Calculated properties

Q: What does r²SCAN+rVV10 give for orthorhombic WCs3S4 (space group Pnma)?
A: The field gradient Vzz (W) is -14.1 ×10²¹ V/m² and the field gradient's asymmetry (W) is 0.20.

Task: estimate the r2SCAN result for rhombohedral Ga2Zn2Mg2Sr (space group R-3m).
Answer: field gradient Vzz (Sr) -0.95 ×10²¹ V/m², field gradient's asymmetry (Sr) 0.00, quadrupole coupling size (Sr) 7.04 MHz, highest NQR line (Sr) 1.17 MHz, field gradient Vzz (Mg) 0.17 ×10²¹ V/m² and field gradient's asymmetry (Mg) 0.00

Task: estimate the r2SCAN result for rhombohedral Ti4HfSe8 (space group R-3m).
Answer: field gradient Vzz (Hf) 4.66 ×10²¹ V/m², field gradient's asymmetry (Hf) 0.00, quadrupole coupling size (Hf) 379 MHz and highest NQR line (Hf) 81.3 MHz

Q: What does r²SCAN+rVV10 give for trigonal ScPbKCl6 (space group P-31c)?
A: The field gradient Vzz (K) is 0.30 ×10²¹ V/m², the field gradient's asymmetry (K) is 0.00, the quadrupole coupling size (K) is 0.436 MHz, the highest NQR line (K) is 0.218 MHz, the field gradient Vzz (Pb) is 7.52 ×10²¹ V/m² and the field gradient's asymmetry (Pb) is 0.00.

Q: What does r2SCAN give for tetragonal InHf2ScC (space group P4/mmm)?
A: The field gradient Vzz (Sc) is -9.28 ×10²¹ V/m², the field gradient's asymmetry (Sc) is 0.00, the quadrupole coupling size (Sc) is 49.3 MHz, the highest NQR line (Sc) is 10.6 MHz, the field gradient Vzz (Hf) is -61.4 ×10²¹ V/m² and the field gradient's asymmetry (Hf) is 0.19.

Task: estimate the r²SCAN+rVV10 result for RbCu2Br2Cl (space group Cmcm).
Answer: field gradient Vzz (Cl) 4.30 ×10²¹ V/m², field gradient's asymmetry (Cl) 0.13, quadrupole coupling size (Cl) 8.49 MHz and highest NQR line (Cl) 4.26 MHz

Task: estimate the r2SCAN result for hexagonal AgSrAs (space group P6_3/mmc).
Answer: field gradient Vzz (Sr) -0.116 ×10²¹ V/m², field gradient's asymmetry (Sr) 0.00, quadrupole coupling size (Sr) 0.858 MHz, highest NQR line (Sr) 0.143 MHz, field gradient Vzz (Ag) 19.2 ×10²¹ V/m² and field gradient's asymmetry (Ag) 0.00

Q: What does r²SCAN+rVV10 give for Cs2AgHgCl6 (space group I4/mmm)?
A: The field gradient Vzz (Cs) is -0.63 ×10²¹ V/m², the field gradient's asymmetry (Cs) is 0.00, the quadrupole coupling size (Cs) is 0.052 MHz, the highest NQR line (Cs) is 0.011 MHz and the field gradient's asymmetry (Ag) is 0.02.

Q: What does r²SCAN+rVV10 give for tetragonal SnAuAg2Te4 (space group I-42m)?
A: The field gradient Vzz (Ag) is -2.35 ×10²¹ V/m², the field gradient's asymmetry (Ag) is 0.00, the field gradient Vzz (Sn) is -0.44 ×10²¹ V/m², the field gradient's asymmetry (Sn) is 0.00, the field gradient Vzz (Te) is 36.5 ×10²¹ V/m² and the field gradient's asymmetry (Te) is 0.42.

Task: estimate the r2SCAN result for tetragonal Y5NS4 (space group I4/mmm).
Answer: field gradient Vzz (N) -3.66 ×10²¹ V/m², field gradient's asymmetry (N) 0.00, quadrupole coupling size (N) 1.81 MHz and highest NQR line (N) 1.36 MHz

Q: What does r2SCAN give for tetragonal VTi10Sb5 (space group I422)?
A: The field gradient Vzz (V) is 1.97 ×10²¹ V/m², the field gradient's asymmetry (V) is 0.01, the quadrupole coupling size (V) is 2.48 MHz and the highest NQR line (V) is 0.531 MHz.

Task: estimate the r2SCAN result for Y3Co7Ga2 (space group R-3m).
Answer: field gradient Vzz (Ga) -7.39 ×10²¹ V/m², field gradient's asymmetry (Ga) 0.00, quadrupole coupling size (Ga) 30.6 MHz and highest NQR line (Ga) 15.3 MHz

Task: estimate the r2SCAN result for orthorhombic In2Mg5Si2 (space group Cmce).
Answer: field gradient Vzz (In) -12.4 ×10²¹ V/m², field gradient's asymmetry (In) 0.46, quadrupole coupling size (In) 232 MHz, highest NQR line (In) 38.0 MHz, field gradient Vzz (Si) -0.79 ×10²¹ V/m² and field gradient's asymmetry (Si) 0.00

Task: estimate the r²SCAN+U result for EuAmZrTiO6 (space group F-43m).
Answer: field gradient Vzz (Eu) 0.00 ×10²¹ V/m², field gradient Vzz (Am) 0.00 ×10²¹ V/m², field gradient Vzz (Zr) 0.00 ×10²¹ V/m², field gradient Vzz (Ti) 0.00 ×10²¹ V/m², field gradient Vzz (O) -1.05 ×10²¹ V/m² and field gradient's asymmetry (O) 0.51

Q: What does r2SCAN give for Na2TlNpS4 (space group P2/m)?
A: The field gradient Vzz (Tl) is -6.25 ×10²¹ V/m² and the field gradient's asymmetry (Tl) is 0.65.

Q: What does r2SCAN give for V6Mo (space group R-3)?
A: The field gradient Vzz (V) is 0.54 ×10²¹ V/m², the field gradient's asymmetry (V) is 0.63, the quadrupole coupling size (V) is 0.681 MHz, the highest NQR line (V) is 0.140 MHz, the field gradient Vzz (Mo) is -0.38 ×10²¹ V/m² and the field gradient's asymmetry (Mo) is 0.00.

Q: What does r2SCAN give for triclinic TiHf7O16 (space group P-1)?
A: The field gradient Vzz (Ti) is 2.55 ×10²¹ V/m², the field gradient's asymmetry (Ti) is 0.42, the quadrupole coupling size (Ti) is 15.2 MHz and the highest NQR line (Ti) is 3.20 MHz.

Q: What does r2SCAN give for orthorhombic GaZr4C2 (space group Cmcm)?
A: The field gradient Vzz (Ga) is 3.64 ×10²¹ V/m², the field gradient's asymmetry (Ga) is 0.12, the quadrupole coupling size (Ga) is 15.0 MHz, the highest NQR line (Ga) is 7.53 MHz, the field gradient Vzz (C) is 0.32 ×10²¹ V/m² and the field gradient's asymmetry (C) is 0.87.

Task: estimate the r²SCAN+U+rVV10 result for Cu2CoF8 (space group P-1).
Answer: field gradient Vzz (Cu) 14.6 ×10²¹ V/m², field gradient's asymmetry (Cu) 0.48, quadrupole coupling size (Cu) 77.6 MHz, highest NQR line (Cu) 40.3 MHz, field gradient Vzz (Co) 19.0 ×10²¹ V/m² and field gradient's asymmetry (Co) 0.54

Q: What does r²SCAN+rVV10 give for monoclinic CuPS4 (space group C2/c)?
A: The field gradient Vzz (Cu) is -6.93 ×10²¹ V/m², the field gradient's asymmetry (Cu) is 0.17, the quadrupole coupling size (Cu) is 36.8 MHz, the highest NQR line (Cu) is 18.5 MHz, the field gradient Vzz (P) is -0.74 ×10²¹ V/m² and the field gradient's asymmetry (P) is 0.39.

Q: What does r2SCAN give for rhombohedral Rh2MgBiO6 (space group R3)?
A: The field gradient Vzz (Bi) is 20.0 ×10²¹ V/m², the field gradient's asymmetry (Bi) is 0.00, the quadrupole coupling size (Bi) is 204 MHz, the highest NQR line (Bi) is 34.0 MHz, the field gradient Vzz (Mg) is 0.91 ×10²¹ V/m² and the field gradient's asymmetry (Mg) is 0.00.

Q: What does r2SCAN give for tetragonal IrRuCa2Si2 (space group P-4m2)?
A: The field gradient Vzz (Ca) is -1.22 ×10²¹ V/m², the field gradient's asymmetry (Ca) is 0.22, the quadrupole coupling size (Ca) is 1.21 MHz, the highest NQR line (Ca) is 0.257 MHz and the field gradient's asymmetry (Ru) is 0.00.

Q: What does r2SCAN give for TiPt4Zn3 (space group Pmma)?
A: The field gradient Vzz (Ti) is -1.59 ×10²¹ V/m², the field gradient's asymmetry (Ti) is 0.32, the quadrupole coupling size (Ti) is 9.49 MHz and the highest NQR line (Ti) is 2.01 MHz.

Task: estimate the r²SCAN+U result for cubic FeAc2LiO6 (space group Fm-3m).
Answer: field gradient Vzz (Li) 0.00 ×10²¹ V/m², field gradient Vzz (Ac) 0.27 ×10²¹ V/m², field gradient Vzz (O) 8.58 ×10²¹ V/m² and field gradient's asymmetry (O) 0.00

Q: What does r²SCAN+U give for monoclinic FeCaP4O12 (space group C2/c)?
A: The field gradient Vzz (Ca) is -1.84 ×10²¹ V/m², the field gradient's asymmetry (Ca) is 0.24, the quadrupole coupling size (Ca) is 1.82 MHz, the highest NQR line (Ca) is 0.388 MHz, the field gradient Vzz (Fe) is 17.0 ×10²¹ V/m² and the field gradient's asymmetry (Fe) is 0.05.

Q: What does r2SCAN give for orthorhombic RuNbTi (space group Cmcm)?
A: The field gradient Vzz (Ti) is -0.65 ×10²¹ V/m², the field gradient's asymmetry (Ti) is 0.50, the quadrupole coupling size (Ti) is 3.89 MHz, the highest NQR line (Ti) is 0.812 MHz, the field gradient Vzz (Nb) is 4.77 ×10²¹ V/m² and the field gradient's asymmetry (Nb) is 0.20.

Q: What does r2SCAN give for hexagonal InAg6Sb (space group P-6m2)?
A: The field gradient Vzz (In) is 0.19 ×10²¹ V/m², the field gradient's asymmetry (In) is 0.00, the quadrupole coupling size (In) is 3.52 MHz, the highest NQR line (In) is 0.586 MHz, the field gradient Vzz (Sb) is -6.00 ×10²¹ V/m² and the field gradient's asymmetry (Sb) is 0.00.

Q: What does r²SCAN+rVV10 give for monoclinic C8H13N2O5P (space group Pc)?
A: The field gradient Vzz (P) is 3.31 ×10²¹ V/m² and the field gradient's asymmetry (P) is 0.53.

Task: estimate the r2SCAN result for monoclinic Be2NaCsF6 (space group C2/c).
Answer: field gradient Vzz (Cs) -0.25 ×10²¹ V/m², field gradient's asymmetry (Cs) 0.43, quadrupole coupling size (Cs) 0.020 MHz, highest NQR line (Cs) 0.004 MHz, field gradient Vzz (Na) -1.16 ×10²¹ V/m² and field gradient's asymmetry (Na) 0.81

Q: What does r²SCAN+rVV10 give for orthorhombic ZnLa2Se (space group Cmcm)?
A: The field gradient Vzz (Zn) is 4.86 ×10²¹ V/m², the field gradient's asymmetry (Zn) is 0.58, the quadrupole coupling size (Zn) is 14.3 MHz, the highest NQR line (Zn) is 4.07 MHz, the field gradient Vzz (Se) is 1.38 ×10²¹ V/m² and the field gradient's asymmetry (Se) is 0.85.

Q: What does r2SCAN give for monoclinic ZnRhLa (space group C2/m)?
A: The field gradient Vzz (La) is 3.80 ×10²¹ V/m², the field gradient's asymmetry (La) is 0.39, the quadrupole coupling size (La) is 18.9 MHz, the highest NQR line (La) is 3.99 MHz, the field gradient Vzz (Rh) is 12.0 ×10²¹ V/m² and the field gradient's asymmetry (Rh) is 0.88.

Task: estimate the r2SCAN result for CaAg8Ga4 (space group I4/mmm).
Answer: field gradient Vzz (Ca) -0.21 ×10²¹ V/m², field gradient's asymmetry (Ca) 0.00, quadrupole coupling size (Ca) 0.204 MHz, highest NQR line (Ca) 0.044 MHz, field gradient Vzz (Ga) -2.06 ×10²¹ V/m² and field gradient's asymmetry (Ga) 0.52